compound, symmetry, case, method, result
RbK₂LaBr₆, R3, -, r²SCAN, lowest optical phonon at the zone centre (negative if imaginary) 35.62 cm⁻¹; mean electronic relative permittivity 2.548; long-wavelength refractive index (mean over directions) 1.596; birefringence (extraordinary less ordinary index) -0.003
HfNb₂Mo, P4/mmm, +4.5% shear strain between [001] and [100], GGA-PBEsol, lowest optical phonon at the zone centre (negative if imaginary) 106.2 cm⁻¹
As₂OSeS, P1, -, GGA-PBEsol, lowest optical phonon at the zone centre (negative if imaginary) 44.92 cm⁻¹
C15 TiCo₂, Fd-3m, "+3% biaxial strain in the (110) plane, other dimensions held", HSE12, lowest optical phonon at the zone centre (negative if imaginary) -142.4 cm⁻¹
LaY₃Pd₄O₁₀, Pm, "+2.4% biaxial strain in the (001) plane, other dimensions held", r²SCAN, lowest optical phonon at the zone centre (negative if imaginary) 82.31 cm⁻¹; mean electronic relative permittivity 6.603; long-wavelength refractive index (mean over directions) 2.570
FeCr₂SnO₆, R3, -, r²SCAN, lowest optical phonon at the zone centre (negative if imaginary) -475.7 cm⁻¹
HfPtS₂Se₂, P-3m1, -, r2SCAN+D3(BJ), lowest optical phonon at the zone centre (negative if imaginary) 22.71 cm⁻¹
TaRh, P4/mmm, on the lattice of TaPt, r²SCAN, lowest optical phonon at the zone centre (negative if imaginary) 120.2 cm⁻¹